Computed values

We ran MACE-MPA-0 (machine-learned potential) on AgCu₃ (#123) and found that its conventional cell volume is 54.24 Å³ and its number of atoms in the cell is 4.
We ran r²SCAN on NbCu3 (Pmmn) and found that its conventional cell volume is 104.9 Å³, its number of atoms in the cell is 8 and its volume per atom is 13.11 Å³.
When full-Heusler Ni₂ZrIn is calculated with r²SCAN, the conventional cell volume is 246.4 Å³, the number of atoms in the cell is 16 and the volume per atom is 15.40 Å³.
We ran r²SCAN on Ru₄Si₃ (#139) and found that its conventional cell volume (14 atoms) is 176.0 Å³ and its volume per atom is 12.57 Å³.